Calculated properties

[r2SCAN meta-GGA] Ca₂GaSi₃ in Imm2: energy of formation = -0.46 eV/atom
[r2SCAN+rVV10] pyrite-type MgTe₂ in Pa3̄: energy of formation = -0.72 eV/atom
[r2SCAN+U] AcCr₄Am₃O₁₂ in Pm: energy of formation = -2.96 eV/atom
[HSE06 hybrid DFT] In₇P₆Sb in R3m (remark: doubtful: it includes the strain energy of another functional's geometry): energy of formation = -0.28 eV/atom
[r2SCAN+rVV10] K2AgEuCl6 in R-3m: energy of formation = -1.97 eV/atom
[r2SCAN meta-GGA] Cu₅Au₅Al₂ in C2/m: energy of formation = -0.18 eV/atom
[r2SCAN meta-GGA] ordered Mg₀.₅Zn₀.₅Ag in I4̄m2: energy of formation = -0.12 eV/atom
[optB88-vdW] Au₂In in Fd3̄m: energy of formation = -0.04 eV/atom